Computed values

Compound; Space group; System; Functional; C-site substitutional solution enthalpy of P [eV]; Solution energy of P on the C site at saturation [eV]; Volume change per P atom substituting for C [Å3]
rhombohedral NbTi₃C₂; R3̄m; isolated P solute atom; r2SCAN; -1.73; 1.77; 7.4